Computed values

At the r2SCAN level, orthorhombic BaAuZn2Ga (Imm2, No. 44) shows a maximum ρλ over the transport axes of 25.3 ×10⁻¹⁶ Ω m². According to r2SCAN, rhombohedral LiSr3PtO6 (R-3c, No. 167) has a maximum ρλ over the transport axes of 66.2 ×10⁻¹⁶ Ω m² and a degree of spin polarization of the current of -99 %.